Lu2PtPd (Fm-3m) by DFT-r2SCAN (remark: doubtful) => mean Fermi velocity 7.871 10⁵ m/s
BaSrAg (I4mm) by WC (remark: doubtful) => mean Fermi velocity 3.427 10⁵ m/s
hcp tin (P63/mmc) by DFT-r2SCAN (remark: doubtful) => mean Fermi velocity 13.00 10⁵ m/s
HfNb2In (P4/mmm) by AM05 (remark: doubtful) => mean Fermi velocity 2.784 10⁵ m/s
AgLa2Y (P4/mmm) by DFT-HSE06 (remark: doubtful) => mean Fermi velocity 3.109 10⁵ m/s